DFT results

crystal; symmetry; functional; result
WSiO₄; No. 109; MACE-MPA-0 (machine-learned potential); "unit cell volume 244.0 Å³; number of formula units Z 4"
reidite (zirconium(IV) silicate); -; SevenNet-l3i5 (machine-learned potential); unit cell volume (Z = 4) 243.8 Å³
ordered Hf₀.₅Zr₀.₅Ge₂; No. 38; r2SCAN; "unit cell volume 216.2 Å³; number of atoms in the cell 12; volume per atom 18.02 Å³"
Ni₄GeSi₃; No. 6; r2SCAN; "unit cell volume 98.00 Å³; number of formula units Z 1"
sodium ferrite; No. 12; PBEsol; "unit cell volume 83.04 Å³; number of atoms in the cell 8"
Ga₂Au₄Y₃; No. 12; r2SCAN; "unit cell volume 377.1 Å³; number of atoms in the cell 18"
Rb₄HCl₃; No. 65; PET-MAD-S 1.6+D3(BJ) (machine-learned potential); unit cell volume (Z = 2) 536.8 Å³
chalcopyrite magnesium silicon diphosphide; -; PET-OMat-S (machine-learned potential); unit cell volume (16 atoms) 338.7 Å³
zinc blende SiGe; -; PBEsol; "unit cell volume 169.9 Å³; number of formula units Z 4"
HgCuPCl; No. 12; r2SCAN+rVV10; unit cell volume (Z = 4) 363.5 Å³
lanthanum copper oxytelluride; No. 129; r2SCAN0; "unit cell volume 163.9 Å³; number of atoms in the cell 8"
scheelite-type barium molybdate(VI); -; PET-OMAD-S (machine-learned potential); unit cell volume (Z = 4) 394.8 Å³
Ni₂TaSi₂; No. 139; LDA; unit cell volume (Z = 2) 123.7 Å³
MnPt4Ni5; P4/m; SevenNet-0 (machine-learned potential); unit cell volume (10 atoms) 129.7 Å³
Pa₃O₈; No. 189; r2SCAN; unit cell volume (Z = 1) 173.4 Å³
calcium titanium phosphate; No. 148; r2SCAN; "unit cell volume (hexagonal axes) 1348 Å³; number of formula units Z 3; volume per atom 12.84 Å³"
Ruddlesden–Popper PbCs₂I₂Cl₂; -; r2SCAN+rVV10; unit cell volume (Z = 2) 600.0 Å³
IrBa₃O₆; No. 12; r2SCAN; "unit cell volume 336.4 Å³; number of formula units Z 2"
AlAg₂Gd₃; No. 123; PBEsol; "unit cell volume 140.2 Å³; number of atoms in the cell 6"
Sn₁₅Gd₄Li; No. 166; PBE+U; "unit cell volume (hexagonal axes) 1591 Å³; number of formula units Z 3"
Zn₃SiGe₂P₆; No. 5; B3LYP; unit cell volume (Z = 2) 492.3 Å³
TaAgLi₂Te₄; No. 111; r2SCAN; unit cell volume (Z = 1) 281.4 Å³
brownmillerite-type In₂Sr₂O₅; -; PBE+D3; "unit cell volume (36 atoms) 581.9 Å³; volume per atom 16.16 Å³"
Sc3ZnN; Cmmm; r2SCAN; "unit cell volume 339.8 Å³; number of formula units Z 4"
Mg₂Hg₃CdO₆; No. 1; PBEsol; "unit cell volume 182.6 Å³; number of formula units Z 1; volume per atom 15.22 Å³"
NbTaLiNaTe₄; No. 12; r2SCAN; "unit cell volume 769.7 Å³; number of formula units Z 4"
TiV2RuO6; R3; MACE-MPA-0 (machine-learned potential); unit cell volume (hexagonal axes, Z = 3) 320.0 Å³
CuPt₂Co; No. 123; r2SCAN; unit cell volume (4 atoms) 53.56 Å³
FeBi₂LaO₆; No. 146; PBE; "unit cell volume (hexagonal axes, 30 atoms) 470.1 Å³; volume per atom 15.67 Å³"
LaSc2F3At6; Cm; rVV10; "unit cell volume (24 atoms) 704.5 Å³; volume per atom 29.35 Å³"
SnMoHf; No. 139; r2SCAN; "unit cell volume 243.2 Å³; number of formula units Z 4"
TaLiI₆; No. 12; rev-vdW-DF2; unit cell volume (16 atoms) 572.3 Å³